Simulation summary

- FrRbBr$_2$ (R$\bar{3}$m, No. 166): r2SCAN+rVV10 rubidium 4p occupation number per atom 6.0, VBM-referenced center of mass of the occupied Rb 4p partial DOS -8.70 eV, bromine 4p occupation number per atom 5.8, VBM-referenced center of mass of the occupied Br 4p partial DOS -0.32 eV
- CeIn$_3$ (Pm$\bar{3}$m, No. 221): r2SCAN cerium 5d occupation number per atom 2.6, DOS-weighted average of E − E$_F$ over occupied Ce 5d states -2.09 eV, cerium 4f occupation number per atom 1.1, DOS-weighted average of E − E$_F$ over occupied Ce 4f states -0.20 eV, indium 5s occupation number per atom 1.1, DOS-weighted average of E − E$_F$ over occupied In 5s states -5.19 eV
- La3Al3Si2 (Cmcm): r2SCAN lanthanum 5d occupation number per atom 2.2, DOS-weighted average of E − E$_F$ over occupied La 5d states -1.83 eV, lanthanum 4f occupation number per atom 0.1, DOS-weighted average of E − E$_F$ over occupied La 4f states -1.71 eV, aluminum 3p occupation number per atom 2.1, DOS-weighted average of E − E$_F$ over occupied Al 3p states -2.56 eV
- high quartz (SiO$_2$): r2SCAN silicon 3p occupation number per atom 0.9, VBM-referenced center of mass of the occupied Si 3p partial DOS -4.65 eV, oxygen 2p occupation number per atom 5.2, VBM-referenced center of mass of the occupied O 2p partial DOS -2.77 eV
- RhPtSb (F$\bar{4}$3m, No. 216): r2SCAN rhodium 4d occupation number per atom 8.5, DOS-weighted average of E − E$_F$ over occupied Rh 4d states -2.73 eV, platinum 5d occupation number per atom 9.1, DOS-weighted average of E − E$_F$ over occupied Pt 5d states -4.01 eV, antimony 5s occupation number per atom 1.5, DOS-weighted average of E − E$_F$ over occupied Sb 5s states -11.26 eV
- CsBiSe2 (R-3m): r2SCAN+rVV10 cesium 5p occupation number per atom 6.0, VBM-referenced center of mass of the occupied Cs 5p partial DOS -8.30 eV, bismuth 6s occupation number per atom 2.0, VBM-referenced center of mass of the occupied Bi 6s partial DOS -9.69 eV, bismuth 6p occupation number per atom 2.2, selenium 4p occupation number per atom 4.8
- ordered NiRhGe$_{0.5}$Si$_{0.5}$ (P4mm, No. 99): r2SCAN nickel 3d occupation number per atom 8.9, DOS-weighted average of E − E$_F$ over occupied Ni 3d states -2.03 eV, rhodium 4d occupation number per atom 8.5, DOS-weighted average of E − E$_F$ over occupied Rh 4d states -2.44 eV, germanium 4s occupation number per atom 1.4, DOS-weighted average of E − E$_F$ over occupied Ge 4s states -9.77 eV
- C$_{40}$H$_{32}$N$_2$O$_2$ (C2, No. 5): r2SCAN+rVV10 nitrogen 2p occupation number per atom 3.6, VBM-referenced center of mass of the occupied N 2p partial DOS -4.62 eV
- ordered Ba$_{0.5}$Sr$_{1.5}$NpN$_3$ (C2/m, No. 12): r2SCAN nitrogen 2p occupation number per atom 4.2, VBM-referenced center of mass of the occupied N 2p partial DOS -2.31 eV
- Tl$_2$Np$_3$TeO$_{12}$ (P$\bar{1}$, No. 2): r2SCAN+U neptunium 5f occupation number per atom 3.6, VBM-referenced center of mass of the occupied Np 5f partial DOS -1.82 eV, tellurium 5s occupation number per atom 0.7, VBM-referenced center of mass of the occupied Te 5s partial DOS -9.68 eV, tellurium 5p occupation number per atom 1.2, VBM-referenced center of mass of the occupied Te 5p partial DOS -5.88 eV
- K$_2$AlH$_4$F (P4/mmm, No. 123): r2SCAN fluorine 2p occupation number per atom 5.7, VBM-referenced center of mass of the occupied F 2p partial DOS -6.61 eV
- Ba2BiHfO6 (I4/m): r2SCAN hafnium 5d occupation number per atom 1.8, DOS-weighted average of E − E$_F$ over occupied Hf 5d states -4.13 eV, oxygen 2p occupation number per atom 5.1, DOS-weighted average of E − E$_F$ over occupied O 2p states -3.18 eV
- KLiIn2Br8 (I-4m2): r2SCAN+rVV10 potassium 3p occupation number per atom 6.0, VBM-referenced center of mass of the occupied K 3p partial DOS -11.54 eV, indium 5s occupation number per atom 0.9, VBM-referenced center of mass of the occupied In 5s partial DOS -5.55 eV, indium 5p occupation number per atom 1.4, bromine 4p occupation number per atom 5.4
- La$_2$Ni$_5$Cu$_{12}$ (R$\bar{3}$m, No. 166): r2SCAN copper 3d occupation number per atom 9.7, DOS-weighted average of E − E$_F$ over occupied Cu 3d states -3.13 eV
- Sr$_3$Ga$_3$Ge$_2$SbO$_{14}$ (P321, No. 150): r2SCAN germanium 4p occupation number per atom 1.0, VBM-referenced center of mass of the occupied Ge 4p partial DOS -3.37 eV, antimony 5s occupation number per atom 0.7, VBM-referenced center of mass of the occupied Sb 5s partial DOS -7.31 eV, antimony 5p occupation number per atom 1.1, VBM-referenced center of mass of the occupied Sb 5p partial DOS -3.89 eV
- Gd$_3$N$_2$S (P$\bar{3}$m1, No. 164): r2SCAN gadolinium 5d occupation number per atom 1.6, DOS-weighted average of E − E$_F$ over occupied Gd 5d states -3.51 eV, gadolinium 4f occupation number per atom 7.1, DOS-weighted average of E − E$_F$ over occupied Gd 4f states -5.32 eV, nitrogen 2p occupation number per atom 4.1, DOS-weighted average of E − E$_F$ over occupied N 2p states -3.45 eV